Formula & Symmetry & Case & Method & Result \\
\hline
C4H12CuN10O8 & P21/c & - & r²SCAN+rVV10 & number of 3d electrons per copper atom in filled states 9.3; Cu 3d-band center vs. VBM (occupied states) -2.36 eV; number of 2p electrons per carbon atom in filled states 2.1; C 2p-band center vs. VBM (occupied states) -5.98 eV; number of 2p electrons per oxygen atom in filled states 4.4; O 2p-band center vs. VBM (occupied states) -4.21 eV \\
Cs$_2$TiSnW$_2$O$_8$(AsO$_4$)$_2$ & Pm, No. 6 & - & DFT (r2SCAN) & net magnetization 0.00 μ_B/atom \\
Mg8Hg3RuS12 & P1 & (001) surface, another cut & DFT (r2SCAN) & surface energy σ 0.50 J/m^2 \\
Cs2SrPuO4 & P2/m & - & DFT (r2SCAN) & magnitude of the spin contribution to the plutonium magnetic moment in the presence of SOC 3.37 μB \\
GaAl3AsSb3 & Amm2 & at 4 GPa & N12 & lowest zone-centre optic mode frequency (negative when imaginary) 41.25 1/cm \\
CaEuAl$_3$O$_7$ & P2$_1$, No. 4 & - & DFT (r2SCAN) & ΔH$_f$ -3.29 eV atom⁻¹ \\
Sr$_3$Ge$_7$Si$_5$O$_{27}$ & P1, No. 1 & - & hybrid DFT (HSE06) & computed E$_g$ (direct) 5.67 eV; computed energy gap including spin-orbit interaction 5.66 eV; energy above the convex hull of competing phases 19 meV atom⁻¹ \\
Sr$_5$Bi$_6$NiO$_{12}$Br$_6$ & Amm2, No. 38 & - & r²SCAN+rVV10 & ΔH$_f$ -2.00 eV atom⁻¹ \\